First-principles data

- FeCo4 (space group I4/m): r²SCAN largest atomic moment 2.99 μB, magnetisation 2.20 T, size of the spin polarisation at Fermi level 64 %, lead of parallel spins over the best other order 318 meV per magnetic atom [experimental value: Fe0.2Co0.8 (alloy): saturation moment per atom = 1.95 μB]
- Mo0.25W0.75S2 on MoTeS: r2SCAN+rVV10 with HSE06 band edges electron barrier from the lower sheet into the upper 0.794 eV
- Y2PdCuAl4 (space group Amm2): r²SCAN width of hyperbolic range 0.00 eV, mean interband ε2 from 800 to 2500 nm 29
- Cu3GeSeS3 (space group Cm): r²SCAN shear modulus 31.7 GPa, Young's modulus 84.4 GPa, Poisson ratio 0.33, density 4.87 g/cm³, hydrostatic bulk modulus 82.8 GPa, universal anisotropy index 0.93